{"formula": "VW2Mo", "sg": "F-43m", "xc": "DFT-r2SCAN", "E_above_hull [meV/atom]": 2, "E_coh per atom [eV/atom]": 6.66, "DOS at the Fermi level [per eV per atom]": 0.43, "band-structure Sommerfeld coefficient γ_band [mJ/(mol K²)]": 4.08, "mass per unit volume [g/cm3]": 14.09, "formation enthalpy with spin-orbit coupling [eV/atom]": -0.088}
{"formula": "Ba4PBr2Cl", "sg": "P2/m", "xc": "r2SCAN+rVV10", "E_above_hull [meV/atom]": 29, "E_coh per atom [eV/atom]": 4.05, "DOS at the Fermi level [per eV per atom]": 0.42, "band-structure Sommerfeld coefficient γ_band [mJ/(mol K²)]": 8.00, "mass per unit volume [g/cm3]": 4.67}
{"formula": "Y3Pd2Zn", "sg": "P4/mmm", "xc": "DFT-r2SCAN", "E_above_hull [meV/atom]": 20, "E_coh per atom [eV/atom]": 4.39, "DOS at the Fermi level [per eV per atom]": 0.62, "band-structure Sommerfeld coefficient γ_band [mJ/(mol K²)]": 8.70, "mass per unit volume [g/cm3]": 6.93}
{"formula": "TiCo2Sn", "sg": "P4/mmm", "case": "+1% biaxial strain in the (001) plane", "xc": "PBEsol+DMFT", "Sommerfeld coefficient γ [mJ/(mol K²)]": 29.776}
{"formula": "V2Rh6Ir", "sg": "C2/m", "xc": "DFT-r2SCAN", "E_above_hull [meV/atom]": 78, "E_coh per atom [eV/atom]": 5.78, "DOS at the Fermi level [per eV per atom]": 0.99, "band-structure Sommerfeld coefficient γ_band [mJ/(mol K²)]": 20.88, "mass per unit volume [g/cm3]": 12.34, "formation enthalpy with spin-orbit coupling [eV/atom]": -0.322}
{"formula": "CuAgB2Se4", "sg": "P-1", "xc": "PBEsol+DMFT", "Sommerfeld coefficient γ [mJ/(mol K²)]": 3.104}
{"formula": "Sc2GeSb", "sg": "Cmcm", "xc": "DFT-r2SCAN", "E_above_hull [meV/atom]": 63, "E_coh per atom [eV/atom]": 4.56, "DOS at the Fermi level [per eV per atom]": 0.33, "band-structure Sommerfeld coefficient γ_band [mJ/(mol K²)]": 3.12, "mass per unit volume [g/cm3]": 5.30, "formation enthalpy with spin-orbit coupling [eV/atom]": -0.946}
{"formula": "Pd7InS2", "sg": "I4/mmm", "xc": "DFT-r2SCAN", "E_above_hull [meV/atom]": 93, "E_coh per atom [eV/atom]": 4.01, "DOS at the Fermi level [per eV per atom]": 0.59, "band-structure Sommerfeld coefficient γ_band [mJ/(mol K²)]": 13.8, "mass per unit volume [g/cm3]": 9.64}
{"formula": "Pt2Cu5Al", "sg": "Pbam", "xc": "DFT-r2SCAN", "E_above_hull [meV/atom]": 9, "E_coh per atom [eV/atom]": 4.67, "DOS at the Fermi level [per eV per atom]": 0.24, "band-structure Sommerfeld coefficient γ_band [mJ/(mol K²)]": 4.48, "mass per unit volume [g/cm3]": 12, "formation enthalpy with spin-orbit coupling [eV/atom]": -0.357}
{"formula": "Mo–Ta–Ti metallic glass (52 at.% Mo, 26 at.% Ta and 22 at.% Ti)", "xc": "DFT-r2SCAN", "remark": "a learned potential made the glass; some cells are partly ordered", "S_vib(300 K) [k_B per atom]": 4.20, "zero-point energy (ZPE) [meV/atom]": 29.7}
{"formula": "Ni2Pt", "sg": "P-1", "xc": "DFT-r2SCAN", "E_above_hull [meV/atom]": 27, "E_coh per atom [eV/atom]": 5.07, "DOS at the Fermi level [per eV per atom]": 1.16, "band-structure Sommerfeld coefficient γ_band [mJ/(mol K²)]": 8.22, "mass per unit volume [g/cm3]": 14.04, "formation enthalpy with spin-orbit coupling [eV/atom]": -0.074}
{"formula": "Li3Ni2TiO6", "sg": "C2/m", "xc": "r2SCAN+U", "E_above_hull [meV/atom]": 51, "DOS at the Fermi level [per eV per atom]": 0.26, "band-structure Sommerfeld coefficient γ_band [mJ/(mol K²)]": 7.3, "mass per unit volume [g/cm3]": 4.43}
{"formula": "Sr3Fe2RhO9", "sg": "P4/mmm", "xc": "r2SCAN+U", "E_above_hull [meV/atom]": 26, "DOS at the Fermi level [per eV per atom]": 0.19, "band-structure Sommerfeld coefficient γ_band [mJ/(mol K²)]": 6.6, "mass per unit volume [g/cm3]": 5.86}
{"formula": "Rb2SeCl6", "sg": "Fm-3m", "xc": "r2SCAN+rVV10", "S_vib at 50 K [J/(mol K)]": 63.9, "S_vib at 100 K [J/(mol K)]": 155.7, "S_vib at 200 K [J/(mol K)]": 283.5, "S_vib at 298 K [J/(mol K)]": 367.2, "S_vib at 600 K [J/(mol K)]": 520.2, "S_vib at 1000 K [J/(mol K)]": 634.5}
{"formula": "Sr3Ir4Ge4", "sg": "I-43m", "xc": "DFT-r2SCAN", "E_above_hull [meV/atom]": 0.0, "E_coh per atom [eV/atom]": 5.20, "DOS at the Fermi level [per eV per atom]": 0.62, "band-structure Sommerfeld coefficient γ_band [mJ/(mol K²)]": 16.1, "mass per unit volume [g/cm3]": 9.58, "formation enthalpy with spin-orbit coupling [eV/atom]": -0.694}
{"formula": "VS", "sg": "Pnma", "case": "+0.5% biaxial strain in the (001) plane", "xc": "PBEsol+DMFT", "Sommerfeld coefficient γ [mJ/(mol K²)]": 7.076}
{"formula": "BaRh2GaP", "sg": "I4mm", "xc": "DFT-r2SCAN", "E_above_hull [meV/atom]": 0.0, "E_coh per atom [eV/atom]": 4.81, "DOS at the Fermi level [per eV per atom]": 0.21, "band-structure Sommerfeld coefficient γ_band [mJ/(mol K²)]": 2.55, "mass per unit volume [g/cm3]": 7.11}
{"formula": "Ti4AuGa3", "sg": "P4/mmm", "xc": "PBEsol+DMFT", "Sommerfeld coefficient γ [mJ/(mol K²)]": 21.752}
{"formula": "SrRu4Sb12", "sg": "Im-3", "xc": "DFT-r2SCAN", "C_V at 50 K [J/(mol K)]": 155, "C_V at 100 K [J/(mol K)]": 306, "C_V at 200 K [J/(mol K)]": 388, "C_V at 298 K [J/(mol K)]": 408, "C_V at 600 K [J/(mol K)]": 420, "C_V at 1000 K [J/(mol K)]": 423}
{"formula": "Y2NbIr4Ga3", "sg": "P-4m2", "xc": "DFT-r2SCAN", "E_above_hull [meV/atom]": 56, "E_coh per atom [eV/atom]": 5.94, "DOS at the Fermi level [per eV per atom]": 0.62, "band-structure Sommerfeld coefficient γ_band [mJ/(mol K²)]": 14.6, "mass per unit volume [g/cm3]": 11.25, "formation enthalpy with spin-orbit coupling [eV/atom]": -0.770}
{"formula": "Hf3FeIr2", "sg": "P4/mmm", "xc": "PBEsol+DMFT", "Sommerfeld coefficient γ [mJ/(mol K²)]": 26.754}
{"formula": "TiTa3N6", "sg": "C2", "xc": "PET-MAD, harmonic, on a structure that the potential relaxed and DFT didn't", "upper-to-lower edge frequency ratio of the lowest phonon band gap (machine-learning potential, 1 if no gap)": 1.07, "zero-point energy from a machine-learned potential [meV/atom]": 65.5, "vibrational entropy at 298 K by a learned potential [J/(mol K)]": 205}
{"formula": "ZrTaNb14", "sg": "Cmmm", "xc": "DFT-r2SCAN", "E_above_hull [meV/atom]": 26, "E_coh per atom [eV/atom]": 6.46, "DOS at the Fermi level [per eV per atom]": 1.42, "band-structure Sommerfeld coefficient γ_band [mJ/(mol K²)]": 53.8, "mass per unit volume [g/cm3]": 8.93, "formation enthalpy with spin-orbit coupling [eV/atom]": 0.025}
{"formula": "MgRhIrSn", "sg": "F-43m", "xc": "DFT-r2SCAN", "E_above_hull [meV/atom]": 1, "E_coh per atom [eV/atom]": 4.91, "DOS at the Fermi level [per eV per atom]": 0.44, "band-structure Sommerfeld coefficient γ_band [mJ/(mol K²)]": 4.12, "mass per unit volume [g/cm3]": 11.65, "formation enthalpy with spin-orbit coupling [eV/atom]": -0.507}
{"formula": "YbGeTeO6", "sg": "P312", "xc": "DFT-r2SCAN", "E_above_hull [meV/atom]": 90, "E_coh per atom [eV/atom]": 4.76, "DOS at the Fermi level [per eV per atom]": 0.49, "band-structure Sommerfeld coefficient γ_band [mJ/(mol K²)]": 10.35, "mass per unit volume [g/cm3]": 6.92, "formation enthalpy with spin-orbit coupling [eV/atom]": -1.952}
{"formula": "LaGaAl", "sg": "P-6m2", "xc": "DFT-r2SCAN", "E_above_hull [meV/atom]": 0.0, "E_coh per atom [eV/atom]": 4.15, "DOS at the Fermi level [per eV per atom]": 0.50, "band-structure Sommerfeld coefficient γ_band [mJ/(mol K²)]": 3.57, "mass per unit volume [g/cm3]": 5.28}
{"formula": "La5Sn4", "sg": "Pnma", "xc": "DFT-r2SCAN", "E_above_hull [meV/atom]": 0.0, "E_coh per atom [eV/atom]": 4.56, "DOS at the Fermi level [per eV per atom]": 0.32, "band-structure Sommerfeld coefficient γ_band [mJ/(mol K²)]": 6.75, "mass per unit volume [g/cm3]": 6.40, "formation enthalpy with spin-orbit coupling [eV/atom]": -0.933}
{"formula": "K2Hg2Br5", "sg": "C2/m", "xc": "r2SCAN+rVV10", "E_above_hull [meV/atom]": 103, "E_coh per atom [eV/atom]": 2.27, "DOS at the Fermi level [per eV per atom]": 0.07, "band-structure Sommerfeld coefficient γ_band [mJ/(mol K²)]": 1.53, "mass per unit volume [g/cm3]": 4.84, "formation enthalpy with spin-orbit coupling [eV/atom]": -1.071}
{"formula": "PdSi2", "sg": "Fm-3m", "xc": "DFT-r2SCAN", "E_above_hull [meV/atom]": 196, "E_coh per atom [eV/atom]": 4.62, "DOS at the Fermi level [per eV per atom]": 0.28, "band-structure Sommerfeld coefficient γ_band [mJ/(mol K²)]": 1.95, "mass per unit volume [g/cm3]": 5.63}
{"formula": "cobalt-iron-boron metallic glass (60 at.% Co, 30 at.% Fe and 10 at.% B)", "xc": "DFT-r2SCAN", "remark": "a learned potential made the glass", "S_vib(300 K) [k_B per atom]": 3.30, "zero-point energy (ZPE) [meV/atom]": 42.6}
{"formula": "LaNi2PO", "sg": "Cmcm", "xc": "PBEsol+DMFT", "Sommerfeld coefficient γ [mJ/(mol K²)]": 9.480}
{"formula": "EuIn2As2", "sg": "P63/mmc", "xc": "r2SCAN+rVV10", "E_above_hull [meV/atom]": 0.0, "E_coh per atom [eV/atom]": 3.56, "DOS at the Fermi level [per eV per atom]": 0.02, "band-structure Sommerfeld coefficient γ_band [mJ/(mol K²)]": 0.25, "mass per unit volume [g/cm3]": 6.45, "measured": "density = 6.438 g/cm³ (hexagonal, single crystal, 90 K, calculated from X-ray cell)"}